- Cr5P4O16 in P-1: r2SCAN+U phonon mean free path at 50% cumulative lattice thermal conductivity at 300 K (BTE, r2SCAN+U) 23.7 nm, four-phonon scattering fraction for heat-carrying modes at 300 K from the Boltzmann transport equation with r2SCAN+U 18.9 %, proportion of r2SCAN+U κ_lat remaining with grain-boundary scattering in 50 nm grains at 300 K 68.3 %